{"formula": "Cu3 Ga1 Ti2", "sg": "R-3m", "xc": "DFT (PBEsol)", "unit cell volume (hexagonal axes) [Å³]": 244.2, "number of atoms in the cell": 18}
{"formula": "Be2 Cr1 N3", "sg": "P6_3/mmc", "xc": "DFT (r2SCAN)", "volume of the conventional unit cell (12 atoms) [Å³]": 92.04}